Simulation summary

HSE06 predicts that tetragonal CaCo₂SiSn (I4mm) has a unit cell volume (10 atoms) of 170.0 Å³.